{"formula": "La2YO3", "sg": "P-3m1, no. 164", "case": "biaxial ε∥ = +1.2%, (0001) plane", "xc": "rSCAN", "average volume per atom [A^3/atom]": 16.0}